DFT results

formula; symmetry; system; method; remark; relaxation energy (electron capture at charge 0) [eV]; mean phonon energy (electron capture at charge 0) [meV]; lower bound on the Huang Rhys factor (electron capture at charge 0)
delafossite CuGaO2; R-3m; Cu on Ga's site; r²SCAN with HSE06 band edges; further charges may be stable; 0.44; 55; 8.0